First-principles data

Crystal	Space group	System	Functional	n-type Seebeck coefficient S (10¹⁹ cm⁻³, 900 K, AMSET) [μV/K]	Peak n-type thermoelectric power factor S²σ at 900 K from AMSET [μW/(cm K²)]	Peak n-type thermoelectric power factor S²σ at 900 K along the most favorable axis, from AMSET [μW/(cm K²)]	Ratio of the maximum n-type power factor along the best axis to the worst-axis power factor at the same carrier concentration (AMSET, 900 K)	zT_max (n-type, 900 K, assumed κ_lat)
scheelite-type PbWO4	I41/a	temperature: 900, bands: hse06, carriers: electrons, doping: 19	AMSET without the carriers' screening of phonons (r²SCAN's bands fitted to HSE06's, with spin-orbit coupling)	-550	4.1	5.6	6.1	0.33